{"formula": "orthorhombic SiS₂", "xc": "rev-vdW-DF2", "lowest zone-centre optic mode frequency (negative when imaginary) [cm⁻¹]": 84.81}
{"formula": "PdRbO₆Br", "sg": "P312, no. 149", "case": "with the lattice vectors of CsPdO₆Br", "xc": "LDA", "lowest zone-centre optic mode frequency (negative when imaginary) [cm⁻¹]": 54.68, "orientationally averaged electronic relative permittivity εr,∞": 4.848, "n_avg (long-wavelength limit, mean over directions)": 2.202}
{"formula": "palladium oxide (PdO₂)", "sg": "R3̄m, no. 166", "xc": "optPBE-vdW", "lowest zone-centre optic mode frequency (negative when imaginary) [cm⁻¹]": 462.7}
{"formula": "strontium platinum phosphide (SrPtP)", "sg": "P6₃/mmc, no. 194", "xc": "GGA-PBEsol", "lowest zone-centre optic mode frequency (negative when imaginary) [cm⁻¹]": 58.85}
{"formula": "intermetallic LaYCuZn", "sg": "P4mm, no. 99", "xc": "MACE-MPA-0 (machine-learned potential)", "lowest zone-centre optic mode frequency (negative when imaginary) [cm⁻¹]": 63.87}
{"formula": "intermetallic PdAuIn₂", "sg": "P4/mmm, no. 123", "xc": "vdW-DF3-opt2", "lowest zone-centre optic mode frequency (negative when imaginary) [cm⁻¹]": 54.56}
{"formula": "ruthenium oxide (RuO₂)", "sg": "P4₂/mnm, no. 136", "case": "(001) biaxial strain, ε∥ = -2.25%, ε⊥ = 0", "xc": "GFN1-xTB (tight binding)", "lowest zone-centre optic mode frequency (negative when imaginary) [cm⁻¹]": 152.0}
{"formula": "MgCaAsH", "sg": "P4/nmm, no. 129", "xc": "r²SCAN", "lowest zone-centre optic mode frequency (negative when imaginary) [cm⁻¹]": 80.86}
{"formula": "Ge₂Si₅C", "sg": "Pmm2, no. 25", "xc": "GFN1-xTB (tight binding)", "lowest zone-centre optic mode frequency (negative when imaginary) [cm⁻¹]": 59.91}
{"formula": "Nb2V2CN3", "sg": "Cmmm", "xc": "MACE-MPA-0 (machine-learned potential)", "lowest zone-centre optic mode frequency (negative when imaginary) [cm⁻¹]": 62.99}
{"formula": "SrTlSCl", "sg": "R3m, no. 160", "xc": "GGA-PBEsol", "lowest zone-centre optic mode frequency (negative when imaginary) [cm⁻¹]": 51.87, "orientationally averaged electronic relative permittivity εr,∞": 4.620, "lattice thermal conductivity (κxx + κyy + κzz)/3 at 300 K [W/m·K]": 1.336, "in-plane (⊥ c) lattice thermal conductivity at 300 K [W/m·K]": 1.730, "lattice contribution to the c-axis thermal conductivity at 300 K [W/m·K]": 0.548, "average lattice thermal conductivity of the isotopically pure crystal at 300 K [W/m·K]": 1.340}
{"formula": "HfCs₂Cl₄Br₂", "sg": "C2/m, no. 12", "xc": "r²SCAN", "lowest zone-centre optic mode frequency (negative when imaginary) [cm⁻¹]": 34.80, "orientationally averaged electronic relative permittivity εr,∞": 2.958, "n_avg (long-wavelength limit, mean over directions)": 1.720}
{"formula": "SnAg₂STe₂", "sg": "P3m1, no. 156", "xc": "PET-MAD-S 1.6 (machine-learned potential)", "lowest zone-centre optic mode frequency (negative when imaginary) [cm⁻¹]": -36.06}
{"formula": "B2NP", "sg": "Pmn21", "case": "-0.75% uniaxial strain along [010]", "xc": "GGA-PBEsol", "lowest zone-centre optic mode frequency (negative when imaginary) [cm⁻¹]": 207.4, "lattice thermal conductivity (κxx + κyy + κzz)/3 at 300 K [W/m·K]": 80.55, "average lattice thermal conductivity of the isotopically pure crystal at 300 K [W/m·K]": 85.48}
{"formula": "zinc-blende HgTe", "case": "-1% strain applied along the [110] axis", "xc": "r²SCAN", "lowest zone-centre optic mode frequency (negative when imaginary) [cm⁻¹]": 101.0}
{"formula": "gallium aluminum nitride (GaAl₂N₃)", "sg": "I4̄m2, no. 119", "case": "under 3 GPa", "xc": "r²SCAN", "lowest zone-centre optic mode frequency (negative when imaginary) [cm⁻¹]": 218.6, "lattice thermal conductivity (κxx + κyy + κzz)/3 at 300 K [W/m·K]": 143.0, "in-plane (⊥ c) lattice thermal conductivity at 300 K [W/m·K]": 170.7, "average lattice thermal conductivity of the isotopically pure crystal at 300 K [W/m·K]": 150.6}
{"formula": "wurtzite GaAs", "sg": "P6₃mc, no. 186", "case": "+3% isotropic strain within the (112̄0) plane", "xc": "Tersoff (force field)", "lowest zone-centre optic mode frequency (negative when imaginary) [cm⁻¹]": 90.10}
{"formula": "NbZrCN", "sg": "R3m", "xc": "HSE", "lowest zone-centre optic mode frequency (negative when imaginary) [cm⁻¹]": 156.1}
{"formula": "tantalum sulfide (Ta₂S₅)", "sg": "C2/c, no. 15", "xc": "SevenNet-l3i5+D3(BJ) (machine-learned potential)", "lowest zone-centre optic mode frequency (negative when imaginary) [cm⁻¹]": 47.56}
{"formula": "iron nickel telluride (FeNi₂Te₄)", "sg": "C2/m, no. 12", "xc": "HSE", "lowest zone-centre optic mode frequency (negative when imaginary) [cm⁻¹]": 42.58}
{"formula": "intermetallic HfRhCo₄", "sg": "F4̄3m, no. 216", "case": "with the lattice vectors of NbRhCo₄", "xc": "r²SCAN", "lowest zone-centre optic mode frequency (negative when imaginary) [cm⁻¹]": 137.8}
{"formula": "HgCN₂", "sg": "P2₁/c, no. 14", "xc": "r2SCAN+rVV10", "lowest zone-centre optic mode frequency (negative when imaginary) [cm⁻¹]": 31.92}
{"formula": "tin lead oxide (SnPb₂O₄)", "sg": "P1, no. 1", "case": "+1.5% isotropic strain within the (001) plane", "xc": "r2SCAN+rVV10", "lowest zone-centre optic mode frequency (negative when imaginary) [cm⁻¹]": 51.75}
{"formula": "intermetallic CrNi₄", "sg": "I4/m, no. 87", "xc": "MACE-MPA-0 (machine-learned potential)", "lowest zone-centre optic mode frequency (negative when imaginary) [cm⁻¹]": 168.8}